Simulation summary

We ran r²SCAN+U on MnSnTeO6 (P321) and found that its bulk modulus is 152 GPa.